First-principles data

formula; symmetry; theory; result
barium lead zirconium oxide BaPbZr₂O₆; No. 123; DFT (PBEsol); unit cell volume (Z = 1) 144.3 Å³
copper tin tungsten sulfide Cu₆SnWS₈; No. 216; DFT (r2SCAN); "unit cell volume 1262 Å³; number of formula units Z 4"
B6O; R-3m; DFT (r2SCAN); unit cell volume (hexagonal axes, Z = 6) 307.0 Å³
orthorhombic Ca₂Si; No. 62; r2SCAN+rVV10; "unit cell volume 326.9 Å³; number of atoms in the cell 12"